First-principles data

DFT (r2SCAN) gives monoclinic Sr3ZnAl3 in C2/m, No. 12 a shear modulus of 22.5 GPa, a Young's modulus of 55.3 GPa, a Poisson ratio of 0.23, a density of 3.31 g/cm³, a hydrostatic bulk modulus of 33.5 GPa and a universal anisotropy index of 0.80. r²SCAN+rVV10 gives a neutral Zn vacancy (V_Zn) in monoclinic Zn2Sn2As3P in C2, No. 5 (Zn-rich) a unrelaxed formation energy of 2.95 eV and a change of net moment of 0.0 μB. r²SCAN+rVV10 predicts that hexagonal NaCd2 in P6/mmm, No. 191 has a width of the hyperbolic range of photon energy of 0.00 eV, a chroma C* of 4, a lightness L* of 91, a redness a* of -4, a yellowness b* of -2 and a least plasma energy over polarisations of 6.40 eV. r²SCAN with spin–orbit coupling predicts that holes in orthorhombic AuTe2Cl in Cmcm, No. 63 (remark: The undoped crystal's own electrons and holes change the coefficient by 10 μV/K or more up to 10²⁰ per cm³ at 300 K, up to 10²⁰ at 600 K and up to 10²⁰ at 900 K, and the second set's often at heavier doping and lower temperature too. Those values, of which some even have their sign reversed, hang on the overlap, and on giving electrons and holes the same relaxation time. r2SCAN can close a real gap. HSE06 gives these bands no gap) has a Seebeck coefficient at 900 K (doping 1e+18 per cm³) of -9 μV/K, a Seebeck coefficient at 900 K (doping 1e+20 per cm³) of 10 μV/K and a Seebeck coefficient at 900 K (doping 1e+21 per cm³) of 44 μV/K. DFT (r2SCAN) predicts that monoclinic Ni4Cu2Zn in C2/m, No. 12 has an elastic constant (C46) of 0.8 GPa. DFT (r2SCAN) gives CrMnGa in I4mm a permittivity at 633 nm (ε1) of 2.8 and a permittivity at 633 nm (ε2) of 18. DFT (r2SCAN) gives cubic Sr2RhPtZn6 in Fm-3m, No. 225 a mean Bader basin volume (Sr) of 21.2 Å³, a mean Bader basin volume (Rh) of 23.3 Å³, a mean Bader basin volume (Pt) of 27.2 Å³ and a mean Bader basin volume (Zn) of 21.5 Å³. DFT (r2SCAN) gives Cr8Ga4CN3 in P63/mmc an energy of formation of -0.38 eV/atom. DFT (r2SCAN) gives orthorhombic Ti5Ir in Cmmm, No. 65 an elastic constant (C11) of 196 GPa, an elastic constant (C12) of 95.8 GPa, an elastic constant (C13) of 103 GPa, an elastic constant (C22) of 233 GPa, an elastic constant (C23) of 97.0 GPa and an elastic constant (C33) of 216 GPa. MVS predicts that SmNbO4 in C2/c has a largest spin moment on one atom of 4.857 μB. r²SCAN+rVV10 gives a-(CaO)0.575(Al2O3)0.277(SiO2)0.079(MgO)0.069 (remark: a learned potential made the glass) an electronic dielectric constant of 2.86 and a static dielectric constant of 9.87. DFT (r2SCAN) predicts that monoclinic Na2CS3 in C2/c, No. 15 has a vibrational free energy (50 K) of 50 meV/atom, a vibrational free energy (100 K) of 46 meV/atom, a vibrational free energy (200 K) of 28 meV/atom, a vibrational free energy (298 K) of 0.0 meV/atom, a vibrational free energy (600 K) of -123 meV/atom and a vibrational free energy (1000 K) of -342 meV/atom.